DFT results

DFT-r2SCAN predicts that YZrIn6 intermetallic (P4/mmm, #123) has a real part of the relative permittivity at 633 nm of -5.7 and an ε2 at 633 nm of 28.
DFT-r2SCAN gives CrNi9Si2 (P4/mmm) a real part of the relative permittivity at 633 nm of -12 and an ε2 at 633 nm of 30.
r2SCAN+rVV10 gives the strontium gold nitride Sr5Au2N2 (C2/m, #12) a real part of the relative permittivity at 633 nm of 3.6 and an ε2 at 633 nm of 10.
DFT-r2SCAN predicts that TaRhAl2 intermetallic (P4/mmm, #123) has a real part of the relative permittivity at 633 nm of 0.80 and an ε2 at 633 nm of 24.
DFT-r2SCAN gives Sc2Hf2Zr intermetallic (R-3m, #166) a real part of the relative permittivity at 633 nm of -3.8 and an ε2 at 633 nm of 16.
DFT-r2SCAN gives Y3CBi (Pm-3m) a real part of the relative permittivity at 633 nm of -0.80 and an ε2 at 633 nm of 6.8.
DFT-r2SCAN predicts that γ-brass Pt2Zn11 has a real part of the relative permittivity at 633 nm of -5.2 and an ε2 at 633 nm of 41.
DFT-r2SCAN gives Mg3Zn3Ga intermetallic (C2/m, #12) a real part of the relative permittivity at 633 nm of -23 and an ε2 at 633 nm of 35.